DFT (PBEsol) gives SrZnNBr in R-3m a min. optical phonon freq. at Γ (imag. as negative) of -55.33 cm^-1, a mean clamped-ion dielectric constant of 6.695 and a zero-frequency electronic refractive index (directional average) of 2.587.
DFT (r2SCAN) gives Nb2Pt3 in Immm a 450 nm reflectance of 52 %, a 550 nm reflectance of 52 %, a 633 nm reflectance of 54 % and a 650 nm reflectance of 55 %.
r2SCAN+rVV10 predicts that the (101) surface of PbSiP2 in I-42d (remark: perhaps lowered by a distortion) has a surface formation energy of 0.7 J/m^2.
r2SCAN with HSE06's shift predicts that glassy 93TiO2–7Ta2O5 (mol%) (remark: a learned potential made the glass) has a theoretical Tauc bandgap E_g of 4.01 eV and a n(633 nm) of 2.414.
r2SCAN+U gives TlLa2FeO6 in P2_1/c a per-atom electron population of the occupied Tl(6s) states of 0.7, a barycentre of the filled part of the Tl 6s band referenced to the valence band edge E_v of -6.20 eV, a per-atom electron population of the occupied Tl(6p) states of 0.7, a barycentre of the filled part of the Tl 6p band referenced to the valence band edge E_v of -3.47 eV, a per-atom electron population of the occupied O(2p) states of 4.9 and a barycentre of the filled part of the O 2p band referenced to the valence band edge E_v of -2.45 eV.
In the lab, CoSb3 (Im-3) shows a bulk modulus of 84 GPa (skutterudite). DFT (r2SCAN) predicts that cobalt triantimonide skutterudite has a band gap pressure coefficient of 35.4 meV/GPa, a theoretical band-gap deformation potential dE_g/d ln V of -3.26 eV, a theoretical volume deformation potential of the minimum direct band gap of -3.26 eV and a K of 92.1 GPa.
r2SCAN+DMFT at 600 K with a fixed double counting predicts that YMnB2 in Pnma (double counting: fixed, bands: r2scan, kelvin: 600) has a relative DMFT spectral weight of the magnetic ions at the poorer gap edge (taken as 0 for no gap or a gap set by a wide band) of 0.00 %.
DFT (r2SCAN) predicts that strontium hexafluoroarsenate in I-42d has a highest phonon frequency ω_max of 765 cm^-1, a highest longitudinal-optic mode frequency at the Brillouin zone centre of 765 cm^-1, an average phonon frequency of 331 cm^-1, a first-moment Debye temperature of 635 K, a largest phonon band gap of 115 cm^-1 and a ZPVE of 61.6 meV atom⁻¹.
optB86b-vdW gives Pb3As2 in R-3m a volumetric mass density of 8.82 g/cm3, a formation energy with respect to competing phases of -15 meV atom⁻¹ and an electronic DOS g(E_F) of 0.20 per eV per atom.
DD-RSH-CAM predicts that N on O's site in MgScGaO4 in Imma (site 8i at 0.24 0.25 0.0) has a (1+/0) level relative to the valence band maximum of 2.55 eV, a (1+/0) level's depth below the conduction band minimum of 3.88 eV, a (0/1-) level relative to the valence band maximum of 3.57 eV and a (0/1-) level's depth below the conduction band minimum of 2.86 eV.
r2SCAN+rVV10 gives Rb2LiGaCl6 in P-3m1 a barycentre of the filled part of the Cl 3p band referenced to the valence band edge E_v of -1.39 eV.
hybrid DFT (HSE06) gives RbTmZnTe3 in Cmcm (remark: 4f levels left out) a theoretical smallest valence-to-conduction band separation at the same k-point of 2.09 eV, a bandgap calculated with spin–orbit coupling (SOC) of 1.86 eV and a theoretical smallest direct gap including spin–orbit coupling (SOC) of 1.86 eV.